Calculated properties

With r2SCAN+U, we obtain for tetragonal magnesium zinc cobalt oxide (Mg30ZnCoO32) (P4/mmm) a Co quadrupolar coupling constant C_Q (absolute value) of 108 MHz and a max. NQR freq. (Co) of 23.2 MHz.
With r2SCAN+rVV10, we obtain for tetragonal Ba4SbSe2 (I4_1/amd) a Sb quadrupolar coupling constant C_Q (absolute value) of 28.6 MHz, a max. NQR freq. (Sb) of 8.57 MHz, an EFG tensor eigenvalue V_zz for Se of -3.46 ×10²¹ V/m² and a η_Q(Se) of 0.00.